First-principles data

We ran rVV10 on rhombohedral PbAs$_2$S$_2$Te$_2$ [#166] and found that its unit cell volume (hexagonal axes) is 566.7 Å³ and its number of atoms in the cell is 21.

When cubic Si$_5$C$_3$ [#215] is calculated with DFT-PBE, the unit cell volume is 101.9 Å³, the number of formula units Z is 1 and the volume per atom is 12.74 Å³.

When monoclinic Cs$_2$CoO$_3$ [#12] is calculated with r2SCAN+U, the unit cell volume (24 atoms) is 580.1 Å³ and the volume per atom is 24.17 Å³.

When orthorhombic K$_3$HgZn$_2$Sb$_3$ [#63] is calculated with r2SCAN+rVV10, the unit cell volume is 1131 Å³ and the number of formula units Z is 4.

When monoclinic disodium tellurite [#14] is calculated with DFT-HSE06, the unit cell volume is 352.1 Å³ and the number of atoms in the cell is 24.

We ran optPBE-vdW on rhombohedral PbCd$_5$Se$_6$ [#146] and found that its unit cell volume (hexagonal axes, 36 atoms) is 1143 Å³.

When NaMnAs [P4/nmm] is calculated with DFT-r2SCAN, the unit cell volume is 123.1 Å³ and the number of atoms in the cell is 6.

We ran EAM (force field) on FeCoPt2 [I-4m2] and found that its unit cell volume is 102.6 Å³ and its number of atoms in the cell is 8.